Calculated properties

InGa<sub>2</sub>AlP<sub>4</sub> (space group Pm) / PBE / unit cell volume: 177.5 Å³ / number of formula units Z: 1
β-CsCl / PBEsol / unit cell volume: 326.4 Å³ / number of atoms in the cell: 8 / volume per atom: 40.80 Å³
Ba2GeS4 (space group Pnma) / r2SCAN+rVV10 / unit cell volume: 751.8 Å³ / number of atoms in the cell: 28
TaW<sub>2</sub>Ru (space group F-43m) / LDA / unit cell volume (16 atoms): 244.1 Å³
Ti2Ni2GeSi (space group R3m) / LDA / unit cell volume (hexagonal axes, 18 atoms): 250.0 Å³ / volume per atom: 13.89 Å³
Ba<sub>6</sub>PdPt<sub>2</sub>Ag (space group R3) / r2SCAN / unit cell volume (hexagonal axes, Z = 3): 1234 Å³ / volume per atom: 41.12 Å³
GaSiGe<sub>2</sub> (space group P2) / PET-OMat-S (machine-learned potential) / unit cell volume: 73.65 Å³ / number of atoms in the cell: 4
K<sub>2</sub>CuBiI<sub>6</sub> (space group Fm-3m) / PET-OMAD-S (machine-learned potential) / unit cell volume: 1564 Å³ / number of formula units Z: 4